Simulation summary

rhombohedral O2SrV (space group R-3m), in the CaVO2 lattice
functional: HSEsol
magnetic moment: 0.75 μ_B/atom

orthorhombic BiInO4 (space group Cmmm)
functional: HSE06
calculated band gap: 0.73 eV